[GGA-PBEsol] Al2Au2Pa (space group I4/mmm, no. 139): unit cell volume (10 atoms) = 192.4 Å³
[r²SCAN] AgP2 (space group P21/c): volume of the unit cell = 227.4 Å³, number of atoms in the cell = 12, volume per atom = 18.95 Å³
[PET-MAD-S 1.6+D3(BJ) (machine-learned potential)] InK2CsF4 (space group Cm, no. 8): cell volume = 352.4 Å³, number of formula units Z = 2
[r²SCAN+rVV10] Sn2HfO6 (space group P42/mnm, no. 136): conventional cell volume = 219.4 Å³, number of formula units Z = 2
[GGA-PBEsol] Sn3PtS7Te (space group R3m): conventional cell volume (hexagonal axes, Z = 3) = 858.2 Å³
[r²SCAN+U] V2CaO5 (space group Pmmn, no. 59): cell volume V (Z = 2) = 200.0 Å³
[r²SCAN] SnIn2La (space group P4/mmm, no. 123): cell volume = 109.1 Å³, number of atoms in the cell = 4
[SevenNet-0 (machine-learned potential)] ordered Ta0.5Nb0.5C (space group P-6, no. 174): volume of the unit cell = 147.0 Å³, number of atoms in the cell = 12, volume per atom = 12.25 Å³
[r²SCAN] KTaO3 (space group Cmmm): unit cell volume (Z = 4) = 267.3 Å³
[GGA-PBEsol] CdB2GeO6 (space group R-3): unit cell volume (hexagonal axes, 30 atoms) = 291.9 Å³
[r²SCAN] Na2TaNbSe6 (space group R3): unit cell volume (hexagonal axes, 30 atoms) = 742.6 Å³
[r²SCAN] Al2ZnCu9 (space group P4/mmm, no. 123): unit cell volume (12 atoms) = 144.2 Å³
[SevenNet-0 (machine-learned potential)] InCu4Sr (space group F-43m, no. 216): unit cell volume (24 atoms) = 407.5 Å³
[GGA-PBEsol] Y5Se4S (space group I4/mmm, no. 139): volume of the unit cell = 450.2 Å³, number of formula units Z = 2
[r²SCAN] Aurivillius-phase Ti4Bi4SrO15 (space group Cmc21, no. 36): volume of the conventional unit cell = 1226 Å³, number of atoms in the cell = 96
[r²SCAN+rVV10] C6H8N2 (space group P21/c, no. 14): conventional cell volume (Z = 4) = 555.5 Å³, volume per atom = 8.680 Å³